At the LDA level, a neutral oxygen interstitial in Nb₄NiP (P4/mcc, no. 124) (24-atom simulation cell, with respect to the elemental phases) (remark: doubtful: it includes the strain energy of another functional's geometry) shows a formation energy E_f of -3.23 eV.